DFT results

B12MgSi2 (Pnma), at 600 kelvin; r2SCAN meta-GGA; heat-carrier mean free path (median) 60 nm; median vg of heat-carrying phonons 7.0 km/s; median heat-carrier lifetime 7.6 ps
SbSiTe3 (R-3), at 300 kelvin; r2SCAN+rVV10; heat-carrier mean free path (median) 34 nm; median vg of heat-carrying phonons 1.6 km/s; median heat-carrier lifetime 20 ps
nickel carbodiimide (NiCN2) (P63/mmc), at 600 kelvin; r2SCAN meta-GGA; heat-carrier mean free path (median) 11 nm; median vg of heat-carrying phonons 3.6 km/s; median heat-carrier lifetime 2.4 ps
tristrontium magnesium disilicate (Sr3MgSi2O8) (C2/c), at 300 kelvin; r2SCAN meta-GGA; heat-carrier mean free path (median) 4.1 nm; median vg of heat-carrying phonons 2.5 km/s; median heat-carrier lifetime 1.8 ps
F2MgMnO8P2V (P-1), at 600 kelvin; r2SCAN+U; heat-carrier mean free path (median) 3.9 nm; median vg of heat-carrying phonons 3.4 km/s; median heat-carrier lifetime 1.3 ps
dolomite-type B2O6SnSr, at 600 kelvin; r2SCAN meta-GGA; heat-carrier mean free path (median) 19 nm; median vg of heat-carrying phonons 3.0 km/s; median heat-carrier lifetime 4.8 ps
calcium cyanamide (CaCN2) (R-3m), at 600 kelvin; r2SCAN meta-GGA; heat-carrier mean free path (median) 8.5 nm; median vg of heat-carrying phonons 4.0 km/s; median heat-carrier lifetime 1.9 ps
CuI2O2Sr2 (I4/mmm), at 300 kelvin; r2SCAN+rVV10; heat-carrier mean free path (median) 22 nm; median vg of heat-carrying phonons 2.1 km/s; median heat-carrier lifetime 9.8 ps
Cs2PaSe6Y2 (C2/m), at 600 kelvin; r2SCAN+rVV10; heat-carrier mean free path (median) 7.5 nm; median vg of heat-carrying phonons 1.7 km/s; median heat-carrier lifetime 4.7 ps
CmHCl2 (R3m), at 300 kelvin; r2SCAN+rVV10; heat-carrier mean free path (median) 48 nm; median vg of heat-carrying phonons 2.4 km/s; median heat-carrier lifetime 15 ps
CdEr2S4 spinel, at 300 kelvin; r2SCAN meta-GGA; heat-carrier mean free path (median) 160 nm; median vg of heat-carrying phonons 2.1 km/s; median heat-carrier lifetime 72 ps
Y6MnSn2S14 (P3), at 600 K; r2SCAN meta-GGA; heat-carrier mean free path (median) 9.8 nm; median vg of heat-carrying phonons 2.4 km/s; median heat-carrier lifetime 4.2 ps
orthorhombic zinc tantalate, at 600 kelvin; r2SCAN meta-GGA; heat-carrier mean free path (median) 9.0 nm; median vg of heat-carrying phonons 2.3 km/s; median heat-carrier lifetime 3.0 ps
half-Heusler TiPdSn (F-43m), at 300 K; r2SCAN meta-GGA; heat-carrier mean free path (median) 95 nm; median vg of heat-carrying phonons 2.5 km/s; median heat-carrier lifetime 31 ps
CrF6Li2 (P21/c), at 300 kelvin; r2SCAN+U; heat-carrier mean free path (median) 6.9 nm; median vg of heat-carrying phonons 2.8 km/s; median heat-carrier lifetime 2.4 ps
AgAsO4 (C2/c), at 600 K; r2SCAN meta-GGA; heat-carrier mean free path (median) 17 nm; median vg of heat-carrying phonons 2.5 km/s; median heat-carrier lifetime 6.4 ps
scandium(III) sulfide (Sc2S3) (Fddd), at 300 kelvin; r2SCAN meta-GGA; heat-carrier mean free path (median) 57 nm; median vg of heat-carrying phonons 3.3 km/s; median heat-carrier lifetime 13 ps
rhombohedral perovskite lanthanum aluminate, at 600 kelvin; r2SCAN meta-GGA; heat-carrier mean free path (median) 1.7 nm; median vg of heat-carrying phonons 3.6 km/s; median heat-carrier lifetime 0.46 ps
GeNaO5Sb (C2/c), at 600 kelvin; r2SCAN meta-GGA; heat-carrier mean free path (median) 6.2 nm; median vg of heat-carrying phonons 2.9 km/s; median heat-carrier lifetime 1.7 ps
kyawthuite (bismuth antimonate) (C2/c), at 600 kelvin; r2SCAN meta-GGA; heat-carrier mean free path (median) 11 nm; median vg of heat-carrying phonons 2.3 km/s; median heat-carrier lifetime 5.6 ps
6H-perovskite Ba3O9Ru2Zn, at 300 kelvin; r2SCAN meta-GGA; heat-carrier mean free path (median) 18 nm; median vg of heat-carrying phonons 2.6 km/s; median heat-carrier lifetime 6.5 ps
BaSn2S5 (Pccn), at 300 K; r2SCAN+rVV10; heat-carrier mean free path (median) 26 nm; median vg of heat-carrying phonons 2.0 km/s; median heat-carrier lifetime 13 ps
LaBS3 (Pna21), at 600 K; r2SCAN meta-GGA; heat-carrier mean free path (median) 14 nm; median vg of heat-carrying phonons 2.5 km/s; median heat-carrier lifetime 4.4 ps
AgPd2S3 (P-3m1), at 600 K; r2SCAN meta-GGA; heat-carrier mean free path (median) 3.1 nm; median vg of heat-carrying phonons 1.7 km/s; median heat-carrier lifetime 2.0 ps